First-principles data

Crystal  Symmetry  Method  Remark  Result
tetragonal Cs2HfI5Cl  No. 107  DFT-HSE06  -  calculated band gap 2.98 eV
B2O3(01-11) (P3_121) with a BaF2(110) (Fm-3m) overlayer  -  r²SCAN+rVV10  -  work of separation 0.525 J/m²; shortest distance across 1.45 Å; interface dipole -1.69 eV
orthorhombic BaZnBi3  No. 31  r²SCAN+rVV10  -  resistivity times mean free path along worst axis 41.0 ×10⁻¹⁶ Ω m²
PdNi12Ag3  P4/mmm  DFT-PBEsol  -  density 9.961 g/cm³; mean distance to the nearest neighbour 2.545 Å; lattice constant a 3.617 Å; lattice constant c 14.45 Å; mean distance from the Pd site to its 12 nearest neighbours 2.536 Å
tetragonal Sr2IrAuN  No. 123  DFT-r2SCAN  -  unscreened plasma energy of free electrons 4.98 eV; least unscreened plasma energy over polarisations 3.48 eV; lowest plasmon 8.75 eV; plasmonic quality −ε1/ε2 at 633 nm 0.14; sunlight absorbed by an opaque piece 49 %
monoclinic Fe2Ir4Pt3  No. 12  DFT-PBEsol  not the ground state  lattice constant a 8.450 Å; lattice constant b 3.840 Å; lattice constant c 8.068 Å; density 19.54 g/cm³; mean distance to the nearest neighbour 2.643 Å; β of the conventional cell 107.9 °
orthorhombic Ta5Nb  No. 65  DFT-r2SCAN  -  volume 18.1 Å³/atom
LaBi(100) (Fm-3m) contact on PdS(100) (P4_2/m)  -  r²SCAN+rVV10 with HSE06 band edges  this method failed a lab check: a barrier's change between two metals on one substrate  electron barrier -0.246 eV; hole barrier 1.13 eV